First-principles data

## Pb3 S2 Te3 Zn2 in Imm2
r2SCAN results
volume of the unit cell: 679.1 Å³
number of atoms in the cell: 20
volume per atom: 33.95 Å³

## μ-phase Ta₇Ni₆
EAM (force field) results
volume of the conventional unit cell (hexagonal axes): 555.4 Å³
number of atoms in the cell: 39

## LaPt3Si in P4mm
r2SCAN results
unit cell volume: 93.70 Å³
number of atoms in the cell: 5

## In3 Pd2 in P3̄m1
HSE06 results
cell volume (Z = 1): 100.0 Å³

## Ga4SeS3 in C2/m
PET-OMat-S+D3(BJ) (machine-learned potential) results
cell volume: 714.1 Å³
number of formula units Z: 4

## ordered Sn₀.₁Ge₀.₉ in Imm2
HSE12 results
cell volume V: 477.5 Å³
number of atoms in the cell: 20
volume per atom: 23.87 Å³

## Cd1 Cl6 Pb2 in P3̄1m
LDA results
unit cell volume: 239.4 Å³
number of atoms in the cell: 9

## Ba1 Hf4 O12 Pb1 Sr2 in P4/mmm
r2SCAN results
cell volume (20 atoms): 280.4 Å³

## Cl5 O6 Si2 Sm3 in C2/m
r2SCAN results
volume of the unit cell: 1306 Å³
number of atoms in the cell: 64

## Sc2Se in P4/nmm
HSE06 results
cell volume V (6 atoms): 132.0 Å³
volume per atom: 22.00 Å³

## C1 Hf1 Li4 O6 in C2
PBEsol results
conventional cell volume: 256.9 Å³
number of atoms in the cell: 24

## O6 Os2 Sr1 in P3̄1m
PBEsol results
cell volume V: 123.7 Å³
number of atoms in the cell: 9

## In1 S1 in P6₃mc
PBEsol results
unit cell volume (4 atoms): 108.0 Å³
volume per atom: 26.99 Å³

## Cu2 Ga1 Mn1 in P4/mmm
LDA results
remark: not the ground state; doubtful: it relaxed to a cell whose proportions differ from the given one's by over 8%
unit cell volume (Z = 1): 46.94 Å³

## Al1 Ba1 Ge1 H1 in P3m1
r²SCANh results
cell volume V: 85.72 Å³
number of atoms in the cell: 4

## Cr1 Ge1 Hf1 in Pnma
PBE results
conventional cell volume (Z = 4): 195.4 Å³
volume per atom: 16.28 Å³

## Al3 Ga1 N6 Sc2 in P3m1
PBEsol results
unit cell volume: 113.3 Å³
number of atoms in the cell: 12

## In1 Lu1 O3 in C2/m
PBE results
unit cell volume (Z = 4): 274.9 Å³

## Ag2 Au1 In1 in Fm3̄m
MACE-MPA-0 (machine-learned potential) results
volume of the conventional unit cell (16 atoms): 303.7 Å³

## alpha-CdIn₂Se₄
r2SCAN results
volume of the conventional unit cell (7 atoms): 204.1 Å³

## Ag1 Au1 Mg1 Y1 in I4/mmm
OFR2 results
unit-cell volume (16 atoms): 321.8 Å³

## Mg7 O12 Sn1 Zn4 in P3m1
r²SCANh results
unit cell volume (Z = 1): 241.0 Å³

## alpha-Zr₂N₂S
PBE results
volume of the unit cell: 73.72 Å³
number of formula units Z: 1

## tetragonal LiBO₂
SOGGA results
volume of the conventional unit cell: 114.4 Å³
number of atoms in the cell: 16